* FeP₂(010) on top of monoclinic ZrO₂(110): r2SCAN+rVV10 ideal work of separation 0.79 J/m2, shortest distance across the interface 1.63 Å, interfacial dipole 2.32 eV
* CS₂ (space group R-3c), at 2 gigapascals: LDA atomic volume 19.7 Å³ per atom
* VMoCr2 (space group Fm-3m): r2SCAN plasma frequency 5.63 eV, Fermi-surface rms average of vF 6.13 ×10⁵ m/s, electrical resistivity times electron MFP 9.93 ×10⁻¹⁶ Ω m², charge-current spin polarization Pj -46 %
* Cs₂EuSb₂Sr (space group P-4m2): r2SCAN+U AFM ordering temperature (TN) 14 K, mean-field estimate of the ordering temperature 28 K, Weiss constant θ -30 K, width of the magnon spectrum 2.1 meV, maximum spin-wave velocity 1.3 km/s
* CuLa₂P₂Pt (space group P-6m2): SevenNet-l3i5 (machine-learned potential) compression modulus 97 GPa
* YFe3Co2 (space group P6/mmm): r2SCAN main component Vzz of the EFG tensor at Y 7.01 ×10²¹ V/m², EFG asymmetry (Y) 0.00, main component Vzz of the EFG tensor at Fe 6.09 ×10²¹ V/m², EFG asymmetry (Fe) 0.90, main component Vzz of the EFG tensor at Co -9.26 ×10²¹ V/m², EFG asymmetry (Co) 0.00
* O₂RbY (space group R-3m), (10-14)-oriented surface: r2SCAN surface formation energy 0.59 J/m2
* At₂Cl₄Cs₂Pd (space group I4/mmm): r2SCAN+rVV10 electron effective mass in the ab plane 2.5 m_0, me* along c 0.083 m_0
* F₆InLa (space group Fm-3m): r2SCAN E above hull 93 meV atom⁻¹, cohesion energy 5.01 eV per atom, crystallographic density Dx 3.57 g cm⁻³
* Ag3GaBr2F6 (space group C2/m): r2SCAN avg. Bader charge (Ag) 0.88 e, avg. Bader charge (Ga) 2.18 e, avg. Bader charge (Br) -0.18 e, avg. Bader charge (F) -0.74 e
* Gd₃MoO₇ (space group P2₁2₁2₁): r2SCAN+U maximum local magnetic moment 6.86 μB, net magnetization 0.00 T, energy change from FM to the most stable non-FM ordering -3 meV per magnetic atom
* C₃NTa₄ (space group Pm-3m): r2SCAN (remark: metallic, and in good metals electrons carry most of the heat) B/G ratio 1.62, P-wave velocity VP 6.55 km/s, shear wave velocity 3.81 km/s, average sound velocity 4.23 km/s, T_Debye 567 K, theoretical minimum κL 1.6 W/m·K
* C₁₃H₁₃NO₂S (space group P-1): HSE06 calculated minimum direct band gap 3.61 eV, calculated band gap in the presence of spin-orbit coupling 3.61 eV
* B₂BaSe₄ (space group Cc), B vacancy defect (Vac_B), 4a site at x = 0.31, y = 0.14, z = 0.59, growth conditions giving the lowest defect formation energy: r2SCAN+rVV10 with HSE06 band edges defect formation energy of the +1 charge state for EF at the valence band edge 0.25 eV, defect formation energy of the -1 charge state for EF at the valence band edge 2.19 eV, defect formation energy of the -2 charge state for EF at the valence band edge 4.08 eV, defect formation energy of the -3 charge state for EF at the valence band edge 6.51 eV
* GeTe₂ (space group I-42d), (100)-oriented surface, outermost layer half a layer of Ge, subsurface 2 Te, from the bulk band edges: HSE06 VBM depth below vacuum 5.08 eV
* Mo₃PtSe₈ (space group R-3): MACE-MPA-0 (machine-learned potential) elastic tensor component C44 62.93 GPa, Poisson's ratio (Voigt–Reuss–Hill average) 0.295, longitudinal wave velocity of the polycrystalline aggregate 4.798 km/s, speed of sound (shear waves, polycrystal) 2.586 km/s, elastic Debye temperature θD 320.1 K